Simulation summary

- SrRu2O6(10-12) slab (space group P63/mcm), terminated by 2 O, with Ru beneath, from the bulk band edges: HSE surface ionisation energy 7.11 eV
- C6H3Li2N3O7(101) slab (space group P21), O-terminated, with Li and OH beneath, from the bulk band edges: HSE surface ionisation energy 7.92 eV
- ordered Cd0.5Hg0.5Se0.5Te0.5(010) slab (space group Pmc21), film thickness 7.7 Å: HISS surface ionisation energy 5.70 eV
- Al2SbBi, (110) slab, ≈9 Å thick, Bi → As substitution at the outermost Bi sites: HSE ionisation energy 5.18 eV
- tetragonal Sr2NiWO6(100) slab, O-terminated, with O beneath, from the bulk band edges: HSE surface ionisation energy 7.11 eV
- IrAsTe(100) slab (space group P213): r2SCAN+rVV10 surface ionisation energy 5.08 eV
- CuWO3F2 (space group P21/m), (001) surface, ending in half a plane of Cu over 2 F, from the bulk band edges: HSE surface ionisation energy 9.56 eV
- LuScS2Br2, sheet: GGA-PBEsol (remark: doubtful) ionisation energy 6.68 eV
- AgZn2GaS4(001) slab (space group I-42m), terminated by half a layer of Zn, with 2 S beneath, from the bulk band edges: HSE surface ionisation energy 6.20 eV
- Sr2InTaO6 (space group P21/c), (001) surface, ending in 2 O over InTa, from the bulk band edges: HSE surface ionisation energy 6.96 eV
- Na2LiBe2F7 (space group P-421m), (101) surface, ending in F (out of 3 F) over Na, 2 F (out of 3 F) and Be, from the bulk band edges: r²SCAN surface ionisation energy 9.08 eV
- LiCN4H2O, atomically thin sheet: r²SCAN ionisation energy 5.95 eV
- ordered In0.5Ga0.5N(101) slab (space group I-42d), terminated by half a layer of N, with In beneath, from the bulk band edges: HSE surface ionisation energy 6.04 eV
- BaCr2(P2O7)2(001) slab (space group P-1), O-terminated, with PO beneath, from the bulk band edges: HSE surface ionisation energy 10.17 eV
- Hg3STe2(100) slab (space group Imm2), film thickness 11.2 Å: r2SCAN+D4 surface ionisation energy 5.25 eV
- KSbO3 (space group R-3), (0001) surface: r2SCAN+rVV10 surface ionisation energy 4.18 eV
- K2IrF6 (space group P-3m1), (10-10) surface, ending in KF over 2 F, from the bulk band edges: HSE surface ionisation energy 6.26 eV
- La2WN4 (space group Fddd), (010) surface, 5.3 Å film: HSE surface ionisation energy 5.16 eV
- Ba2P7Br(100) slab (space group P21/m), Br-terminated, with Ba and 2 P beneath, from the bulk band edges: HSE surface ionisation energy 5.38 eV
- FeSiO3 (space group C2/c), (010) surface, ending in FeO2 over Fe, from the bulk band edges: r2SCAN+U surface ionisation energy 5.36 eV
- FeCrO3(0001) slab (space group R-3), Fe-terminated, with 3 O beneath, from the bulk band edges: r2SCAN+U surface ionisation energy 4.90 eV
- SrSc2O4(130) slab (space group Cmcm): r²SCAN surface ionisation energy 4.66 eV
- SrCaSi(100) slab (space group Pnma), Sr-terminated, with Ca beneath, from the bulk band edges: r²SCAN surface ionisation energy 2.25 eV
- BaSrSeS (space group R3m), (10-11) surface, ending in half a plane of Se over Sr, from the bulk band edges: r2SCAN+rVV10 surface ionisation energy 5.56 eV
- MgAl2GeN4(100) slab (space group I-42m), film thickness 11.3 Å: HSE surface ionisation energy 6.61 eV
- ScTiSbO6(10-12) slab (space group P-31c), terminated by 2 O, with 2 O and TiSb beneath, from the bulk band edges: r²SCAN surface ionisation energy 7.73 eV
- PoHgSe2 (space group C2/m), atomically thin sheet, layer count 3: HSEsol surface ionisation energy 5.36 eV
- GeBiTe3 (space group P-31m), atomically thin sheet, layer count 2: rVV10 surface ionisation energy 5.19 eV
- ordered Sn0.5Ge0.5Te, atomically thin sheet: HSE (remark: doubtful) ionisation energy 4.38 eV
- SrGa2S4(001) slab (space group Fddd), terminated by half a layer of Sr, with S beneath, from the bulk band edges: HSE surface ionisation energy 5.01 eV
- Te2As2S, atomically thin sheet, bilayer, parallel stacking, Te over Te: v2-sregTM ionisation energy 4.83 eV
- ordered Ba0.8Sr0.2SnO3(100) slab (space group P4/mmm), Ba4SrO5-terminated, with Sn5O10 beneath, from the bulk band edges: HSE surface ionisation energy 4.85 eV